Computed values

[r²SCAN+rVV10] InRbCs2O3 (space group No. 12): E_form = -1.6 eV/atom
[r2SCAN] La2Pt4AgSb3 (space group P-4m2): E_form = -0.9 eV/atom
[r²SCAN+U] Cr2MgCuBa2F14 (space group No. 15): E_form = -3.4 eV/atom
[r²SCAN+rVV10] LaAgCs2I6 (space group No. 164): E_form = -1.5 eV/atom
[PBEsol] In6As5Sb (space group No. 115): E_form = -0.2 eV/atom
[r2SCAN] Sc3RuBr4 (space group Pnma): E_form = -1.5 eV/atom
[r2SCAN] Cu2AgRu3 (space group No. 156): E_form = 0.3 eV/atom
[mBEEF] CsRb2PF6 (space group R3): E_form = -2.7 eV/atom
[HSE06] KNaLaAg(BO3)2 (space group P21/c): E_form = -2.3 eV/atom
[HSE06] InAlB4SbAs5 (space group No. 8) (remark: doubtful: it includes the strain energy of another functional's geometry): E_form = 0.1 eV/atom
[rVV10] NbSn2Te2 (space group No. 139): E_form = 0.1 eV/atom
[r2SCAN] RuRb2F6 (space group No. 164): E_form = -2.6 eV/atom